Calculated properties

Mg4NiPt (I422), spin-orbit: if heavy by the Boltzmann equation for a metal (r2SCAN, scaled by Ziman's formula, with PBEsol's spin-orbit correction) → phonon-limited resistivity at 77 K from the Ziman formula (r2SCAN, including any spin-orbit correction) 2.01 micro-ohm cm
Lu₂ZnN (Cmcm) by the Boltzmann equation for a metal (r2SCAN, scaled by Ziman's formula, with PBEsol's spin-orbit correction) → phonon-limited resistivity at 77 K from the Ziman formula (r2SCAN, including any spin-orbit correction) 7.49 micro-ohm cm
Sc₁₀Ge₃Sb₃ (P6̄2m) by the Boltzmann equation for a metal (r2SCAN, scaled by Ziman's formula, with PBEsol's spin-orbit correction) → phonon-limited resistivity at 77 K from the Ziman formula (r2SCAN, including any spin-orbit correction) 10.43 micro-ohm cm
HfCu4Si2 (P42/mnm) by the Boltzmann equation for a metal (r2SCAN, scaled by Ziman's formula, with PBEsol's spin-orbit correction) → phonon-limited resistivity at 77 K from the Ziman formula (r2SCAN, including any spin-orbit correction) 3.02 micro-ohm cm
SrW₄C₄ (I4/m), spin-orbit: if heavy by the Boltzmann equation for a metal (r2SCAN, scaled by Ziman's formula, with PBEsol's spin-orbit correction) → phonon-limited resistivity at 77 K from the Ziman formula (r2SCAN, including any spin-orbit correction) 17.42 micro-ohm cm